Calculations on tetragonal Ac5 Ga1 Te8 [I-4, no. 82] with r2SCAN+rVV10 yield a field gradient Vzz (Ga) of 2.73 ×10²¹ V/m², a field gradient's asymmetry (Ga) of 0.00, a quadrupole coupling size (Ga) of 11.3 MHz and a highest NQR line (Ga) of 5.64 MHz.

Calculations on MgTi2Rh3 [P4/mmm] with r2SCAN meta-GGA yield a field gradient Vzz (Mg) of -0.07 ×10²¹ V/m², a field gradient's asymmetry (Mg) of 0.00, a quadrupole coupling size (Mg) of 0.332 MHz, a highest NQR line (Mg) of 0.100 MHz, a field gradient Vzz (Ti) of 1.13 ×10²¹ V/m² and a field gradient's asymmetry (Ti) of 0.00.

With r2SCAN+U+rVV10, we obtain for hexagonal Cl3 Cs1 Ni1 [P63/mmc, no. 194] a field gradient Vzz (Cs) of 4.02 ×10²¹ V/m², a field gradient's asymmetry (Cs) of 0.00, a quadrupole coupling size (Cs) of 0.334 MHz, a highest NQR line (Cs) of 0.072 MHz, a field gradient Vzz (Ni) of 0.185 ×10²¹ V/m² and a field gradient's asymmetry (Ni) of 0.01.

Calculations on monoclinic Hf1 O6 V2 [Cm, no. 8] with r2SCAN+U yield a field gradient Vzz (Hf) of 30.2 ×10²¹ V/m², a field gradient's asymmetry (Hf) of 0.26, a quadrupole coupling size (Hf) of 2460 MHz and a highest NQR line (Hf) of 523 MHz.

With r2SCAN meta-GGA, we obtain for tetragonal Ba1 Ca2 Mg1 Pd1 [P4/mmm, no. 123] a field gradient Vzz (Pd) of -11.0 ×10²¹ V/m², a field gradient's asymmetry (Pd) of 0.00, a quadrupole coupling size (Pd) of 175 MHz and a highest NQR line (Pd) of 52.5 MHz.

With r2SCAN meta-GGA, we obtain for monoclinic Ag1 Fe2 N3 Sr2 [C2/c, no. 15] a field gradient Vzz (Ag) of -20.3 ×10²¹ V/m², a field gradient's asymmetry (Ag) of 0.09, a field gradient Vzz (Sr) of -5.09 ×10²¹ V/m², a field gradient's asymmetry (Sr) of 0.68, a quadrupole coupling size (Sr) of 37.5 MHz and a highest NQR line (Sr) of 6.01 MHz.

Calculations on orthorhombic B1 Be1 Mo1 W1 [Amm2, no. 38] with r2SCAN meta-GGA yield a field gradient Vzz (W) of -12.1 ×10²¹ V/m², a field gradient's asymmetry (W) of 0.58, a field gradient Vzz (Mo) of 2.03 ×10²¹ V/m², a field gradient's asymmetry (Mo) of 0.53, a quadrupole coupling size (Mo) of 1.08 MHz and a highest NQR line (Mo) of 0.309 MHz.

With r2SCAN+U+rVV10, we obtain for monoclinic CoSeO3·H2O [P21/c, no. 14] a field gradient Vzz (Co) of 9.88 ×10²¹ V/m², a field gradient's asymmetry (Co) of 0.61, a quadrupole coupling size (Co) of 100 MHz, a highest NQR line (Co) of 20.6 MHz, a field gradient Vzz (Se) of -36.4 ×10²¹ V/m² and a field gradient's asymmetry (Se) of 0.05.

With r2SCAN meta-GGA, we obtain for cubic Y6 Zn23 [Fm-3m, no. 225] a field gradient Vzz (Y) of 7.57 ×10²¹ V/m² and a field gradient's asymmetry (Y) of 0.00.

Calculations on monoclinic Pt1 Rh2 Ta2 [C2/m, no. 12] with r2SCAN meta-GGA yield a field gradient Vzz (Ta) of 1.88 ×10²¹ V/m², a quadrupole coupling size (Ta) of 144 MHz, a highest NQR line (Ta) of 30.3 MHz, a field gradient Vzz (Rh) of -3.26 ×10²¹ V/m² and a field gradient's asymmetry (Rh) of 0.07.

Calculations on Zr6BAs2 [P-62m] with r2SCAN meta-GGA yield a field gradient Vzz (B) of -0.87 ×10²¹ V/m², a field gradient's asymmetry (B) of 0.00, a quadrupole coupling size (B) of 0.853 MHz, a highest NQR line (B) of 0.427 MHz, a field gradient Vzz (As) of -0.59 ×10²¹ V/m² and a field gradient's asymmetry (As) of 0.00.

With r2SCAN+U, we obtain for trigonal Ba1 F6 Mo1 Tl1 [P-31c, no. 163] a field gradient Vzz (Mo) of 3.59 ×10²¹ V/m², a field gradient's asymmetry (Mo) of 0.00, a quadrupole coupling size (Mo) of 1.91 MHz, a highest NQR line (Mo) of 0.573 MHz, a field gradient Vzz (F) of 6.93 ×10²¹ V/m² and a field gradient's asymmetry (F) of 0.27.